DFT results

Ca3As4 (Fdd2, orthorhombic)
functional: r2SCAN+rVV10
maximum phonon wavenumber: 252 1/cm
highest zone-centre LO frequency: 252 1/cm
phonon band centre: 152 1/cm
Debye temperature from the mean lattice vibrational frequency: 292 K
maximum phonon gap width Δω_max: 0 1/cm
E_ZPE: 28.3 meV/atom

ErAgW2O8 (C2/m, monoclinic)
functional: DFT (r2SCAN)
remark: 4f levels left out
theoretical band gap Eg: 3.34 eV